Simulation summary

Within r2SCAN meta-GGA, monoclinic Sn2SrRb2Te4 (C2/m) is found to have a cell volume V (Z = 2) of 705.2 Å³ and a volume per atom of 39.18 Å³.

Within DFT (PBEsol), LaAu2In2 (I4/mmm) is found to have a cell volume V (10 atoms) of 233.9 Å³.

Within DFT (PBEsol), ScInPbI6 (P312) is found to have a cell volume V (9 atoms) of 375.2 Å³.

Within r2SCAN meta-GGA, Lu3Al5O12 (Ia-3d) is found to have a cell volume V of 1685 Å³, a number of formula units Z of 8 and a volume per atom of 10.53 Å³.

Within r2SCAN meta-GGA, CuF3 (Pm-3m) is found to have a cell volume V (4 atoms) of 51.64 Å³.

tetragonal Bi2Ba4O (I4/mmm) was studied in AM05, where its cell volume V (14 atoms) equals 512.0 Å³.

GaP was studied in DFT (PBEsol), where its cell volume V (Z = 4) equals 160.9 Å³.

CsRb3H4Po4 (Imm2) was studied in r2SCAN meta-GGA, where its cell volume V equals 841.1 Å³ and its number of formula units Z equals 2.

Within r2SCAN meta-GGA, orthorhombic SnTi2 (Cmcm) is found to have a cell volume V (12 atoms) of 219.6 Å³.

Within r2SCAN meta-GGA, cubic IrRbCs2O6 (Fm-3m) is found to have a cell volume V of 776.2 Å³, a number of atoms in the cell of 40 and a volume per atom of 19.40 Å³.

Within r2SCAN+rVV10, NbCuAu3As3 (C2/m) is found to have a cell volume V of 2754 Å³ and a number of atoms in the cell of 160.

Within PBE+D3(BJ), VSnSe4 (P2/m) is found to have a cell volume V of 134.4 Å³ and a number of formula units Z of 1.

LiInTeSe (I212121) was studied in r2SCAN+rVV10, where its cell volume V equals 465.3 Å³ and its number of atoms in the cell equals 16.

Within DFT (PBE), orthorhombic SnGeO4 (Cmmm) is found to have a cell volume V of 133.9 Å³ and a number of formula units Z of 2.

Within r2SCAN meta-GGA, monoclinic ZrHfSe3 (C2/m) is found to have a cell volume V (20 atoms) of 458.4 Å³ and a volume per atom of 22.92 Å³.

Within SCAN+rVV10, α-Ta2C (P-3m1) is found to have a cell volume V (Z = 1) of 40.70 Å³ and a volume per atom of 13.57 Å³.

Within DFT (PBEsol), HfTiO4 (P2/c) is found to have a cell volume V of 150.7 Å³ and a number of atoms in the cell of 12.

Within DFT (PBEsol), Pd3Se2 (R32) is found to have a cell volume V (hexagonal axes) of 274.9 Å³ and a number of formula units Z of 3.

cubic Co4Na3Ge4 (I-43m) was studied in DFT (PBEsol), where its cell volume V (Z = 2) equals 361.0 Å³.

InGa2N3 (P63/mcm) was studied in rev-vdW-DF2, where its cell volume V (12 atoms) equals 206.4 Å³ and its volume per atom equals 17.20 Å³.

rhombohedral Cs4AsI (R-3m) was studied in PET-OMat-S (machine-learned potential), where its cell volume V (hexagonal axes, 18 atoms) equals 1108 Å³.

orthorhombic Pd3Te2 (Cmcm) was studied in PET-OMAD-S (machine-learned potential), where its cell volume V (Z = 4) equals 387.3 Å³.

scrutinyite-type SnO2 was studied in LDA+U, where its cell volume V (Z = 4) equals 142.2 Å³ and its volume per atom equals 11.85 Å³.

Within SCAN, B2 RhSc is found to have a cell volume V of 32.60 Å³ and a number of atoms in the cell of 2.